DFT results

AgFeCl5 (P21/m) / r2SCAN+rVV10 / theoretical E$_g$^dir 0.79 eV
RbKBi$_2$O$_4$ (C2) / hybrid DFT (HSE06) / theoretical E$_g$^dir 2.91 eV
Li$_4$AuCl$_5$ (P2/c) / r2SCANh / theoretical E$_g$^dir 3.87 eV / theoretical band gap including spin-orbit coupling 3.52 eV / theoretical density 3.65 g/cm3 / E$_{hull}$ (compound itself excluded from the hull) 11 meV/atom
NaBaP (P4/nmm) / hybrid DFT (HSE06) / theoretical E$_g$^dir 1.17 eV
LiPbBr3 (Cmcm) / DFT (r2SCAN) / theoretical E$_g$^dir 3.77 eV
BiHgOBr2 (C2/m) / hybrid DFT (HSE06) / theoretical E$_g$^dir 2.89 eV
KAgO (I4/mmm) / hybrid DFT (HSE06) / theoretical E$_g$^dir 2.94 eV
Hg$_2$CdBr$_6$ (C222) / hybrid DFT (HSE06) / theoretical E$_g$^dir 2.77 eV